{"formula": "Cs4KGeAs3", "sg": "#62", "case": "temperature: 300", "xc": "r2SCAN", "κ_L,c(300 K) from DFT (r2SCAN) + phonon BTE [W/(m·K)]": 0.20}
{"formula": "Ag2BiInS4", "sg": "#31", "case": "at a temperature of 300 K", "xc": "r²SCAN+rVV10", "median velocity of phonons carrying heat along the best-conducting direction [km s⁻¹]": 1.0, "median lifetime of the phonons responsible for heat conduction along the easiest heat-flow direction [ps]": 2.6}
{"formula": "Cu7Ag", "sg": "#187", "xc": "PBEsol", "enthalpy of formation [eV per atom]": 0.06}
{"formula": "ZrMnSi", "sg": "Pnma", "xc": "r2SCAN", "rms vibrational amplitude of zirconium along a single axis at T = 0 K [Å]": 0.034, "rms vibrational amplitude of manganese along a single axis at T = 0 K [Å]": 0.040, "rms vibrational amplitude of silicon along a single axis at T = 0 K [Å]": 0.046}
{"formula": "ordered Mg0.5Cd0.5S", "sg": "#38", "xc": "DSH", "computed energy band gap [eV]": 3.60}
{"formula": "CrTa2O5N", "sg": "#65", "xc": "r²SCAN+U", "volume per atom [Å³ per atom]": 11.2}
{"formula": "Sc5Ga2Sb2", "sg": "#64", "xc": "r2SCAN", "magnitude of the Sb quadrupole coupling constant [MHz]": 23.3, "Sb NQR frequency ν_NQR (highest line) [MHz]": 6.22}
{"formula": "Mg3NiAg2In3", "sg": "#189", "xc": "r2SCAN", "N_3d(E_F) of Ni in states/(eV·Ni atom)": 0.57, "N_4d(E_F) of Ag in states/(eV·Ag atom)": 0.037, "N_5s(E_F) of In in states/(eV·In atom)": 0.10, "N_5p(E_F) of In in states/(eV·In atom)": 0.47}
{"formula": "LaScSiPO3N3", "sg": "#5", "case": "temperature: 300", "xc": "Boltzmann equation in PET-MAD, on a structure that the potential relaxed and DFT didn't", "proportion of lattice thermal conductivity due to interband phonon tunnelling at 300 K (Boltzmann transport, machine-learned interatomic potential) [%]": 6.10, "proportion of heat-carrying phonon scattering due to 4-phonon interactions at 300 K (Peierls-Boltzmann equation, machine-learning force field) [%]": 4.3, "phonon mean-free-path at a normalised accumulated thermal conductivity of 0.5 at 300 K (Peierls–Boltzmann equation, ML interatomic potential) [nm]": 60.6, "a-axis lattice thermal conductivity at 300 K (BTE, machine-learned potential) [W/(m·K)]": 6.14, "lattice contribution to the thermal conductivity along b at 300 K (Boltzmann transport, ML interatomic potential) [W/(m·K)]": 4.74, "c-axis κ_lat at 300 K from Boltzmann transport with a machine-learned force field [W/(m·K)]": 8.08}
{"formula": "single-layer SnS2/Ti(11-20)", "xc": "r²SCAN+rVV10", "remark": "the sheet didn't stay whole", "rigid work of separation [J/m²]": 10.5, "interlayer spacing at the contact [Å]": 0.743, "WF of the contact [eV]": 3.27, "shift of the vacuum level caused by the 2D overlayer [eV]": 1.89}
{"formula": "RbCO", "sg": "#139", "xc": "r2SCAN", "computed energy band gap [eV]": 2.76}
{"formula": "La6SnP2Te3", "sg": "#12", "xc": "r²SCAN+rVV10", "N_5p(E_F) of Te in states/(eV·Te atom)": 0.077}